LAK predicts that orthorhombic CrSmO3 (remark: in its own antiferromagnetic order; 4f moments left out) has a magnetic moment per formula unit of 0.00 μB.

r2SCAN+U predicts that rhombohedral V3Fe5O12 (R3) has a magnetic moment of 1.0 μB/formula unit.

r2SCAN meta-GGA predicts that monoclinic V2Hg3O8 (P21/c) has a magnetic moment per formula unit of 0.00 μB.

r2SCAN+rVV10 gives LiY3SiSe6S (P63) a total spin moment of 0.00 μB/formula unit.

r2SCAN meta-GGA gives HfVSeTe3 (Pm) (remark: another spin order may be lower) a magnetic moment per formula unit of 1.47 μB.

LAK predicts that tetragonal VRu2Hf2N5 (I4/mmm) (remark: another spin order may be lower) has a magnetic moment of 1.18 μB/formula unit.

r2SCAN+rVV10 predicts that orthorhombic SiO2 (Cmc21) has a total spin moment per formula unit of 0.00 μB.

r2SCAN+rVV10 gives TlFeS2 (C2/m) a net moment of 0.00 μB/formula unit.

r2SCAN meta-GGA gives tetragonal Ru2RaP2 (I4/mmm) a net magnetic moment of 0.00 μB/formula unit.

HISS predicts that monoclinic CoTi4Se8 (C2/m) has a net magnetic moment of 1.80 μB per formula unit.

GGA-PBE gives monoclinic VMoSe4 (Pc) (remark: another spin order may be lower) a net magnetic moment of 0.92 μB/formula unit.

DFT-LDA predicts that orthorhombic RhYGe (Pnma) has a net magnetic moment of 0.00 μB per formula unit.

DFT-LDA predicts that hexagonal CoSi2 (P6/mmm) has a net magnetic moment per f.u. of 0.00 μB.

HSE06 hybrid DFT gives tetragonal Co4Si (I4/m) a magnetic moment of 6.96 μB per formula unit.

r2SCAN meta-GGA predicts that hexagonal Mo3CsS3 (P63/m) has a total magnetic moment of 0.00 μB per formula unit.

r2SCAN meta-GGA predicts that LaCu3Fe4O12 (Im-3) has a magnetic moment of 14.0 μB/formula unit.

GGA-PBEsol gives CsUZrTe5 (Pmma) (remark: doubtful; other calculations of this phase find no net moment) a total magnetic moment of 1.72 μB per formula unit.

r2SCAN meta-GGA gives tetragonal BeCuEuSi2 (I-4m2) a total spin moment per formula unit of 6.77 μB.

r2SCAN meta-GGA predicts that filled skutterudite Os4NdSb12 (remark: 4f moments left out) has a net moment of 0.00 μB/formula unit.

r2SCAN meta-GGA predicts that rhombohedral Al3Ni4Si (R3) has a magnetic moment per formula unit of 0.00 μB.

rev-vdW-DF2 predicts that monoclinic ThTe2I2 (C2/m) has a magnetic moment of 0.00 μB/formula unit.

GGA-PBE predicts that cubic InCo22C6 (F-43m) (remark: another spin order may be lower) has a net magnetic moment of 23.52 μB/formula unit.

r2SCAN meta-GGA gives MnNbGa2 (Pmn21) (remark: not the ground state) a magnetic moment of 2.39 μB per formula unit.

r2SCAN+U predicts that Ca5V3O13 (P-3) has a magnetic moment of 0.00 μB/formula unit.

r2SCAN meta-GGA predicts that monoclinic ReHfBa2N5 (P21/c) has a magnetic moment per formula unit of 0.00 μB.

r2SCAN meta-GGA predicts that chalcopyrite InCuTe2 has a magnetic moment of 0.00 μB per formula unit.

GGA-PBE predicts that BaTa2O6 (Imma) has a net magnetic moment of 0.00 μB/formula unit.

r2SCAN+rVV10 gives monoclinic Zr3Ni5Te6 (Cm) a total spin moment of 0.00 μB/formula unit.

HSE06 hybrid DFT gives tetragonal Zr2Mn2CGe2 (I4/mmm) (remark: other calculations of this phase find no net moment) a magnetic moment of 7.47 μB per formula unit.

r2SCAN meta-GGA gives Ta2O5 (Pmmm) a magnetic moment per formula unit of 0.00 μB.

r2SCAN meta-GGA predicts that MgSc4Ti11N17 (P1) has a total spin moment per formula unit of 0.00 μB.

optB86b-vdW predicts that triclinic Fe2B2O5 (P-1) (remark: in its own antiferromagnetic order) has a total magnetic moment of 0.00 μB/formula unit.